r²SCAN+rVV10 run on amorphous Sb25Te38Se37 (remark: a learned potential made the glass; this method failed its lab check; its conductivities tend to be low) finished: kAF (T = 600 K) = 0.154 W/m-K
r²SCAN+rVV10 run on amorphous Al45La32Hf23 oxide (remark: a learned potential made the glass; this method failed its lab check; its conductivities tend to be low) finished: kAF (T = 600 K) = 0.899 W/m-K
r²SCAN+rVV10 run on a-GaSeS (atomic ratio Ga:Se:S = 9:82:9) (remark: a learned potential made the glass; this method failed its lab check; its conductivities tend to be low) finished: kAF (T = 100 K) = 0.125 W/m-K, kAF (T = 150 K) = 0.131 W/m-K, kAF (T = 200 K) = 0.133 W/m-K, kAF (T = 250 K) = 0.135 W/m-K, kAF (T = 400 K) = 0.136 W/m-K, kAF (T = 500 K) = 0.136 W/m-K
r²SCAN+rVV10 run on a-Zn–Si–O (32.7 at.% Zn, 11.5 at.% Si and 55.8 at.% O) (remark: a learned potential made the glass; this method failed its lab check; its conductivities tend to be low) finished: kAF (T = 100 K) = 0.410 W/m-K, kAF (T = 150 K) = 0.513 W/m-K, kAF (T = 200 K) = 0.578 W/m-K, kAF (T = 250 K) = 0.623 W/m-K, kAF (T = 400 K) = 0.698 W/m-K, kAF (T = 500 K) = 0.723 W/m-K
r²SCAN+rVV10 run on a-Ga–Sn–In–O (14.8 at.% Ga, 14.8 at.% Sn, 7.4 at.% In and 63 at.% O) (remark: a learned potential made the glass; this method failed its lab check; its conductivities tend to be low) finished: kAF (T = 100 K) = 0.454 W/m-K, kAF (T = 150 K) = 0.608 W/m-K, kAF (T = 200 K) = 0.714 W/m-K, kAF (T = 250 K) = 0.788 W/m-K, kAF (T = 400 K) = 0.904 W/m-K, kAF (T = 500 K) = 0.939 W/m-K
r²SCAN+rVV10 run on a-Si–La–O (27.9 at.% Si, 6.5 at.% La and 65.6 at.% O) (remark: a learned potential made the glass; this method failed its lab check; its conductivities tend to be low) finished: kAF (T = 100 K) = 0.363 W/m-K, kAF (T = 150 K) = 0.497 W/m-K, kAF (T = 200 K) = 0.592 W/m-K, kAF (T = 250 K) = 0.662 W/m-K, kAF (T = 400 K) = 0.791 W/m-K, kAF (T = 500 K) = 0.839 W/m-K
r²SCAN+rVV10 run on amorphous As28Sb10Te38Se24 (remark: a learned potential made the glass; this method failed its lab check; its conductivities tend to be low) finished: kAF (T = 100 K) = 0.132 W/m-K, kAF (T = 150 K) = 0.137 W/m-K, kAF (T = 200 K) = 0.139 W/m-K, kAF (T = 250 K) = 0.140 W/m-K, kAF (T = 400 K) = 0.141 W/m-K, kAF (T = 500 K) = 0.141 W/m-K
r²SCAN+rVV10 run on a-In–Ga–Hf–O (30.6 at.% In, 5.1 at.% Ga, 3.5 at.% Hf and 60.7 at.% O) (remark: a learned potential made the glass; this method failed its lab check; its conductivities tend to be low) finished: kAF (T = 100 K) = 0.432 W/m-K, kAF (T = 150 K) = 0.572 W/m-K, kAF (T = 200 K) = 0.671 W/m-K, kAF (T = 250 K) = 0.739 W/m-K, kAF (T = 400 K) = 0.843 W/m-K, kAF (T = 500 K) = 0.874 W/m-K
r²SCAN+rVV10 run on a-SnGeSiS (atomic ratio Sn:Ge:Si:S = 9:50:11:30) (remark: a learned potential made the glass; this method failed its lab check; its conductivities tend to be low) finished: kAF (T = 100 K) = 0.223 W/m-K, kAF (T = 150 K) = 0.249 W/m-K, kAF (T = 200 K) = 0.261 W/m-K, kAF (T = 250 K) = 0.267 W/m-K, kAF (T = 400 K) = 0.274 W/m-K, kAF (T = 500 K) = 0.276 W/m-K
r²SCAN+rVV10 run on a-GeAsSe (atomic ratio Ge:As:Se = 11:19:70) (remark: a learned potential made the glass; this method failed its lab check; its conductivities tend to be low) finished: kAF (T = 600 K) = 0.141 W/m-K
r²SCAN+rVV10 run on a-GaSbTe (atomic ratio Ga:Sb:Te = 26:20:54) (remark: a learned potential made the glass; this method failed its lab check; its conductivities tend to be low) finished: kAF (T = 600 K) = 0.148 W/m-K
r²SCAN+rVV10 run on a-Ta–Al–O (18 at.% Ta, 14.8 at.% Al and 67.2 at.% O) (remark: a learned potential made the glass; this method failed its lab check; its conductivities tend to be low) finished: kAF (T = 600 K) = 0.910 W/m-K
r²SCAN+rVV10 run on amorphous Si92Zr8 oxynitride with 84% N (remark: a learned potential made the glass; this method failed its lab check; its conductivities tend to be low) finished: kAF (T = 100 K) = 0.445 W/m-K, kAF (T = 150 K) = 0.722 W/m-K, kAF (T = 200 K) = 0.939 W/m-K, kAF (T = 250 K) = 1.10 W/m-K, kAF (T = 400 K) = 1.40 W/m-K, kAF (T = 500 K) = 1.50 W/m-K
r²SCAN+rVV10 run on amorphous B61Si28Zr11 oxide (remark: a learned potential made the glass; this method failed its lab check; its conductivities tend to be low) finished: kAF (T = 100 K) = 0.324 W/m-K, kAF (T = 150 K) = 0.424 W/m-K, kAF (T = 200 K) = 0.497 W/m-K, kAF (T = 250 K) = 0.552 W/m-K, kAF (T = 400 K) = 0.666 W/m-K, kAF (T = 500 K) = 0.716 W/m-K
r²SCAN+rVV10 run on a-Hf–La–O (31.1 at.% Hf, 2.7 at.% La and 66.2 at.% O) (remark: a learned potential made the glass; this method failed its lab check; its conductivities tend to be low) finished: kAF (T = 600 K) = 1.00 W/m-K
r²SCAN+rVV10 run on amorphous Bi28Ti7Te65 oxide (remark: a learned potential made the glass; this method failed its lab check; its conductivities tend to be low) finished: kAF (T = 600 K) = 0.549 W/m-K
r²SCAN+rVV10 run on amorphous Al56Hf29La15 oxynitride with 13% N (remark: a learned potential made the glass; this method failed its lab check; its conductivities tend to be low) finished: kAF (T = 600 K) = 1.01 W/m-K
r²SCAN+rVV10 run on a-Hf–Ti–La–O (25.2 at.% Hf, 4.8 at.% Ti, 4.1 at.% La and 66 at.% O) (remark: a learned potential made the glass; this method failed its lab check; its conductivities tend to be low) finished: kAF (T = 600 K) = 0.949 W/m-K
r²SCAN+rVV10 run on amorphous Si92Ca8 oxynitride with 76% N (remark: a learned potential made the glass; this method failed its lab check; its conductivities tend to be low) finished: kAF (T = 600 K) = 1.54 W/m-K
r²SCAN+rVV10 run on a-AsTeSe (atomic ratio As:Te:Se = 22:66:12) (remark: a learned potential made the glass; this method failed its lab check; its conductivities tend to be low) finished: kAF (T = 600 K) = 0.139 W/m-K
r²SCAN+rVV10 run on a-SiCN:H (26 at.% Si, 45 at.% C, 7 at.% N and 22 at.% H, mass density 2.226 g cm⁻³) (remark: a learned potential made the glass; this method failed its lab check; its conductivities tend to be low) finished: kAF (T = 600 K) = 1.12 W/m-K
r²SCAN+rVV10 run on a-SnGeTe (atomic ratio Sn:Ge:Te = 12:50:38) (remark: a learned potential made the glass; this method failed its lab check; its conductivities tend to be low) finished: kAF (T = 600 K) = 0.185 W/m-K
r²SCAN+rVV10 run on a-Si–Mg–La–O–N (28.8 at.% Si, 7 at.% Mg, 3.1 at.% La, 44.6 at.% O and 16.5 at.% N) (remark: a learned potential made the glass; this method failed its lab check; its conductivities tend to be low) finished: kAF (T = 100 K) = 0.426 W/m-K, kAF (T = 150 K) = 0.629 W/m-K, kAF (T = 200 K) = 0.776 W/m-K, kAF (T = 250 K) = 0.882 W/m-K, kAF (T = 400 K) = 1.07 W/m-K, kAF (T = 500 K) = 1.13 W/m-K